Simulation summary

1. orthorhombic Au7PtTi (space group Imm2, orthorhombic): SevenNet-0 (machine-learned potential) (remark: doubtful: it relaxed to a cell whose proportions differ from the given one's by over 8%) volume of the conventional unit cell (18 atoms) 314.8 Å³, volume per atom 17.49 Å³
2. tetragonal SnPt2Y2 (space group P4/mbm, tetragonal): r²SCAN unit cell volume (10 atoms) 219.5 Å³